Crystal & Symmetry & System & Method & Remark & Result \\
\hline
TbS2 & P21/c & - & r²SCAN + spin-orbit coupling & The undoped crystal's own electrons and holes change the coefficient by 10 μV/K or more up to 10¹⁸ per cm³ at 600 K and up to 10¹⁹ at 900 K, and the second set's often at heavier doping and lower temperature too. Those values hang on the gap, and on giving electrons and holes the same relaxation time. r2SCAN usually makes a gap too narrow. In the DFT code and without spin-orbit coupling, HSE06 gives these bands a gap of 1.06 eV & thermoelectric power of the undoped crystal at 600 K with density-of-states scattering -458 μV/K; thermoelectric power of the undoped crystal at 900 K with density-of-states scattering -302 μV/K \\
tetragonal Pd$_{5}$PtCu$_{4}$ & P4/mmm & - & DFT-r2SCAN & - & abs(m$_{spin}$) on Pd (SOC) 0.00 μ_B; abs(m$_{spin}$) on Pt (SOC) 0.00 μ_B \\
rhombohedral Hf$_{19}$N$_{18}$ & R$\bar{3}$ & wavelength: 633, thickness: 10 & DFT-r2SCAN & - & mean absorption cross section per unit volume of a small sphere in water at wavelengths from 400 to 700 nm 39.3 μm² per μm³; mean absorption cross section per unit volume of a small sphere in water at wavelengths from 700 to 1350 nm 2.4 μm² per μm³; ⟨ε$_{2}$^inter⟩ (λ = 800–2500 nm) 61.7 \\
chalcopyrite AgInSe$_{2}$ & - & indium-on-selenium antisite defect (InSe), optimal growth conditions for forming the defect & r²SCAN+rVV10 with HSE06 band edges & - & defect formation enthalpy with the Fermi energy at midgap 2.29 eV \\